Formula & Space group & Functional & Magnetic moment per formula unit [μB] \\
\hline
ZnBeS$_{2}$ & Pna2$_{1}$, orthorhombic & r2SCAN & 0.00 \\